First-principles data

PET-OMat-S (machine-learned potential) run on Al₂CuNi₂ (R3m), (11-20) surface plane, 8.0 Å film finished: surface energy = 1.54 J/m2
r²SCAN+rVV10 run on Cu2HgSnTe3S (Cm), (110) surface finished: surface energy = 0.46 J/m2
r²SCAN+rVV10 run on SnTl₆Br₈ (R-3), (11-23) surface plane finished: surface energy = 0.24 J/m2
r2SCAN run on Ga₂Te₃ (Cc), (13-3) surface plane finished: surface energy = 0.36 J/m2
PBEsol run on TiMnRu2Si2 (P-3m1), (01-12) surface, no spin finished: surface energy = 2.44 J/m2
r²SCAN+D4 run on Sb₄Te₂S (R-3m), (0001) surface plane finished: surface energy = 0.15 J/m2
r2SCAN run on Al₅CuO₈ (F-43m), (100) surface plane finished: surface energy = 1.00 J/m2
HSE06 run on Ag2ZnF5 (Cmcm), (001) surface, 5.3 Å film (remark: doubtful: it includes the strain energy of another functional's geometry) finished: surface energy = 0.25 J/m2
r2SCAN run on CaAgAs (P-62m), (10-11) surface finished: surface energy = 0.86 J/m2
r²SCAN+D3(BJ)-ATM run on B3N2P (I-4m2), (100) surface, 5.5 Å film finished: surface energy = 1.49 J/m2
r2SCAN run on SiB12C2 (Cm), (11-1) surface (remark: may be polar) finished: surface energy = 2.08 J/m2
r2SCAN run on Sr₃As₂O₈ (R-3m), (01-15) surface plane finished: surface energy = 0.75 J/m2
r2SCAN run on Cd₂V₂C (P-3m1), (0001) surface plane finished: surface energy = 0.27 J/m2
r²SCAN+rVV10 run on Bi₃Sb₅Te₂Se₇S₃ (P2₁/m), (001) surface plane finished: surface energy = 0.13 J/m2
PET-OMat-S (machine-learned potential) run on Sn₃Nb₂ (Cmce), (001) surface plane, 10.6 Å film finished: surface energy = 1.29 J/m2
r2SCAN run on Ta₃HfN₆ (P2₁/m), (10-2) surface plane finished: surface energy = 1.47 J/m2
r²SCAN+rVV10 run on BiTe₂ (P-3m1), (01-11) surface plane (remark: perhaps lowered by a distortion) finished: surface energy = 0.29 J/m2
r2SCAN run on SnSiO₄ (Cmmm), (010) surface plane, 6.4 Å film finished: surface energy = 1.23 J/m2
r²SCAN+rVV10 run on Sn₂In₆Cd₂AsP₉ (C2), (011) surface plane finished: surface energy = 0.82 J/m2
r2SCAN run on zircon-type VGdO₄, (110) surface plane, outermost layer 2 O, subsurface GdV finished: surface energy = 0.88 J/m2
r2SCAN run on Fe6CoSi (P4/mmm), (113) surface finished: surface energy = 2.43 J/m2
r²SCAN+U+rVV10 run on Mn₂Li₂Si₂O₇ (Ama2), (011) surface plane finished: surface energy = 0.82 J/m2
r²SCAN+rVV10 run on ZrPbO₄ (P-42₁m), (111) surface plane finished: surface energy = 1.33 J/m2
PET-OMAD-S (machine-learned potential) run on Zn₂CaP₂ (P-3m1), (10-11) surface plane, 6.1 Å film finished: surface energy = 1.05 J/m2
r2SCAN run on Ni₂Co₂GdB (Cmm2), (010) surface plane finished: surface energy = 2.08 J/m2
r2SCAN run on cation-ordered orthorhombic TiZnN₂, (110) surface plane (remark: may be polar) finished: surface energy = 1.82 J/m2
PBEsol run on AlYMgGe₂ (P3m1), (11-20) surface plane, 8.5 Å film finished: surface energy = 1.08 J/m2
r2SCAN run on Ni₆Si₂B (P-62m), (10-10) surface plane, outermost layer Ni, subsurface Si finished: surface energy = 2.34 J/m2
r2SCAN run on Ag₂GeS₃ (P2₁/c), (110) surface plane finished: surface energy = 0.32 J/m2
r2SCAN run on bazirite (ZrBaSi₃O₉), (10-10) surface plane (remark: may be polar) finished: surface energy = 1.62 J/m2
r²SCAN+U run on TiHf₂O₆ (Pbcn), (210) surface plane finished: surface energy = 1.46 J/m2
PBEsol run on Ti3P (Pnma), (101) surface finished: surface energy = 2.31 J/m2